DFT results

## ScMgCu$_{4}$ (space group F-43m)
r²SCAN results
elastic constant (C11): 172 GPa
elastic constant (C12): 84.7 GPa
elastic constant (C44): 66.6 GPa

## scheelite-type barium tungstate
r²SCAN+U results
shear modulus: 26 GPa
Young's modulus: 69 GPa

## AgBi$_{5}$S$_{8}$ (space group F-43m)
r²SCAN+rVV10 results
electron density of states mass: 1.5 m_e
effective density of conduction states at 300 K: 4.7e+19 per cm³
distance to the next conduction band: 0.33 eV
hole mass: 3.1 m_e
hole density of states mass: 10 m_e
effective density of valence states at 300 K: 8.3e+20 per cm³

## Sc$_{3}$Au$_{4}$Ga$_{4}$ (space group Immm)
r²SCAN results
permittivity at 633 nm (ε1): 0.80
permittivity at 633 nm (ε2): 15

## NbRu (space group P4/mmm)
r²SCAN results
shear modulus: 58.3 GPa
Young's modulus: 162 GPa
Poisson ratio: 0.39
density: 10.2 g/cm³
hydrostatic bulk modulus: 249 GPa
universal anisotropy index: 0.13

## Y$_{2}$CBr$_{2}$ (space group R-3m)
rVV10 results
lowest optical phonon at the zone centre (negative if imaginary): 76.49 cm⁻¹

## Ba$_{7}$SiN$_{6}$ (space group Pbcn)
r²SCAN results
mean Bader charge (Ba): 1.27 e
mean Bader charge (Si): 3.02 e
mean Bader charge (N): -1.99 e

## BaPt$_{2}$InSn (space group P2$_{1}$/m), (010)-oriented surface, d$_{slab}$ = 9.3 Å
WC results
remark: doubtful: it includes the strain energy of another functional's geometry
surface energy: 0.95 J/m2

## ordered Hg$_{0.75}$Cd$_{0.25}$S (space group Pmn2$_{1}$), sulfur on the cadmium site ($\mathrm{S_{Cd}}$)
r²SCAN+rVV10 with HSE06 band edges results
remark: further charges may be stable
transition level above valence band (+2/+1): 0.33 eV
transition level below conduction band (+2/+1): 0.56 eV
transition level above valence band (+1/0): 0.60 eV
transition level below conduction band (+1/0): 0.29 eV

## InGa$_{3}$Al$_{4}$Se$_{8}$ (space group P3m1)
HSE06+D3 results
calculated smallest direct gap: 2.170 eV

## CrSCl, sheet, two layers, parallel, Cl over Cr
HSE results
remark: doubtful
electron affinity: 5.53 eV

## ZrGa3 (space group Pm-3m)
r²SCAN results
formation energy: -0.48 eV/atom

## Pd$_{2}$PSb$_{2}$Cl (space group P2$_{1}$)
PET-OMat-S (machine-learned potential) results
formation energy: -0.37 eV/atom

## Ba$_{3}$Cu$_{4}$Sb$_{4}$ (space group C2/m)
r²SCAN results
density of states within about 0.4 eV of the Fermi level: 0.212 states/eV per atom

## Y2Au3Zn4Al (space group P-4m2)
r²SCAN results
colour CIELAB (L*): 80
colour CIELAB (a*): 5
colour CIELAB (b*): 13
colour CIELAB (C*): 14

## Ba$_{2}$RhO$_{3}$F (space group P4/nmm)
r²SCAN results
volume: 16.1 Å³/atom